| Crystal | Symmetry | Functional | Remark | Result |
|---|---|---|---|---|
| hexagonal NaNbO3 (sodium niobium oxide) | P63/m | r²SCAN | - | unit cell volume (Z = 4) 267.8 Å³ |
| orthorhombic Al3Mn3SiGe2 | Fmm2 | TM | - | unit cell volume (Z = 4) 446.4 Å³; volume per atom 12.40 Å³ |
| Ti6CoAu | I4/mmm | r2SCAN+rVV10 | - | unit cell volume (Z = 2) 252.5 Å³ |
| rock-salt cesium bromide | - | r2SCAN+rVV10 | - | unit cell volume (Z = 4) 377.6 Å³ |
| tetragonal HfCe3O8 | P4/mmm | r²SCAN | - | unit cell volume (Z = 1) 151.9 Å³ |
| trigonal AlZnNi4Hf2 | P-3m1 | GGA-PBEsol | - | unit cell volume 111.5 Å³; number of formula units Z 1 |
| pyrite-type osmium disulfide | - | vdW-DF-cx | - | unit cell volume 178.0 Å³; number of formula units Z 4 |
| monoclinic GaInSb4 | Cm | r2SCAN+rVV10 | - | unit cell volume 4870 Å³; number of formula units Z 26 |
| tetragonal HfLa2N2S2 | I4/mmm | MACE-MPA-0 (machine-learned potential) | - | unit cell volume (14 atoms) 263.0 Å³ |
| orthorhombic PtYSi | Pnma | r2SCAN+rVV10 | - | unit cell volume (12 atoms) 221.5 Å³; volume per atom 18.46 Å³ |
| rhombohedral CdSrO2 | R-3m | DFT-LDA | - | unit cell volume (hexagonal axes, Z = 3) 170.8 Å³ |
| tetragonal Pt2AgF11 | I4/mcm | r²SCAN | - | unit cell volume 815.9 Å³; number of formula units Z 4 |
| tetragonal Cr2BaAs2 | I4/mmm | SevenNet-l3i5 (machine-learned potential) | not the ground state | unit cell volume (10 atoms) 222.7 Å³ |
| Pd3S | Cmcm | HSE | - | unit cell volume (16 atoms) 250.5 Å³ |
| orthorhombic RuTeSe | Pmn21 | r2SCAN+rVV10 | - | unit cell volume 123.2 Å³; number of atoms in the cell 6; volume per atom 20.54 Å³ |
| orthorhombic CuGaBaS3 | Cmcm | r²SCAN | - | unit cell volume 496.3 Å³; number of atoms in the cell 24 |